DFT results

LDA gives the (100) MgCaGe surface (Pnma, orthorhombic) (11.1-Å-thick slab) (remark: doubtful) a work function φ of 1.6 eV. r2SCAN gives the (10-11) shandite-type In2Ni3S2 surface (top layer S, then Ni2In) a work function φ of 5.3 eV. r2SCAN predicts that the (113) Ga5CrTi2 surface (P4/mmm, tetragonal) has a work function φ of 4.3 eV. r2SCAN predicts that the (211) GaNiTa4 surface (P4/nbm, tetragonal) (without spin polarization) has a work function φ of 4.4 eV.